La3Au2In9 (Immm, no. 71) by r²SCAN → ε1 at 633 nm -4.4, imaginary part of the dielectric constant at a wavelength of 633 nm 26
columbite-type tin dioxide by r²SCAN+rVV10 → volumetric mass density 7.09 g/cm^3, energy relative to competing phases 13 meV atom⁻¹, energy of cohesion 4.99 eV atom⁻¹ [experimental value: SnO2 (P42/mnm): cohesive energy = 1381.1 kJ/mol (atomisation enthalpy at 298 K); SnO2 (cassiterite, P42/mnm): density = 7 g/cm³ (synthetic)]
ZnF2 (Pbcn) by r²SCAN → K0 110 GPa [experimental value: ZnF2 (P42/mnm): bulk modulus = 105.2 GPa (adiabatic)]
Cs2TaOBr3Cl2 (Fmm2, no. 42) by GGA-PBEsol → enthalpy of formation -1.84 eV atom⁻¹
SrMg(110)/cubic ZnS(110) by r²SCAN+rVV10 → smallest cross-interface atomic separation 2.51 angstrom, interfacial dipole -1.97 eV
In3SbS2 (Pmn21) by r²SCAN+rVV10 → interband part of Im ε(ω) at a photon energy of 3 eV 13, interband part of Im ε(ω) at a photon energy of 5 eV 7.0
ZnHfTeO6 (P-31c, no. 163) by r²SCAN → E_above_hull 149 meV atom⁻¹, energy of cohesion 5.01 eV atom⁻¹, volumetric mass density 7.28 g/cm^3, DFT+SOC formation energy -1.983 eV atom⁻¹
AgNiTiS3 (P21/m, no. 11) by r²SCAN → N_4d(EF) of Ag in states/(eV·Ag atom) 0.061, N_3d(EF) of Ni in states/(eV·Ni atom) 1.39, N_3d(EF) of Ti in states/(eV·Ti atom) 0.31, N_3p(EF) of S in states/(eV·S atom) 0.24